We ran HSE06 on the (110) surface of CsMnF4 (P4/n) (ending in F over F and CsMn, from the bulk band edges) and found that its surface EA is 3.72 eV.